Task: estimate the PBEsol result for Lu2IrPd in No. 225.
Answer: formation energy -0.94 eV per atom

Q: What does PBE give for GaBO3 (gallium borate) in No. 15?
A: The density is 5.09 g/cm³, the energy above competing phases is 69 meV/atom and the cohesive energy is 5.67 eV/atom.

Task: estimate the PET-OMat-S (machine-learned potential) result for Ga2AlSbAs2 in No. 119.
Answer: elastic constant C44 43.79 GPa, Poisson's ratio (Hill average) 0.247, Vickers hardness (empirical estimate) 5.122 GPa, longitudinal speed of sound in a polycrystal 4.628 km/s, transverse speed of sound in a polycrystal 2.681 km/s and elastic Debye temperature 300.2 K

Q: What does HSEsol give for TlCu2Se2 in I4/mmm?
A: The calculated band gap is 0.00 eV.

As measured, ZnSe (F-43m) has an electron mobility of 540 cm²/(V s) (sphalerite, 298 K) and a hole mobility of 28 cm²/(V s) (zincblende, 300 K, intrinsic).
Task: estimate the PBEsol on HSE06 bands+SOC result for zinc blende ZnSe in No. 216.
Answer: electron mobility at 300 K (mean over directions) 791.3 cm²/(V s) and hole mobility at 300 K (mean over directions) 76.71 cm²/(V s)

Task: estimate the PBE result for tetragonal LaC2 in I4/mmm.
Answer: density of states within about 0.2 eV of the Fermi level 0.345 states/eV per atom and mean Fermi velocity 7.117 10⁵ m/s

Q: What does r²SCAN+rVV10 give for the (010) surface of CsNO2 (cesium nitrite) in No. 63?
A: The surface energy is 0.19 J/m².

Task: estimate the r²SCAN+rVV10 result for Mg2SbI in No. 164.
Answer: holes' distance to the next band at their edge 0.00 eV, electrons' least distance to the next band, among the states near their edge 0.20 eV, holes' least distance to the next band, among the states near their edge 0.00 eV and limited density-of-states mass of the electrons 1.19 mₑ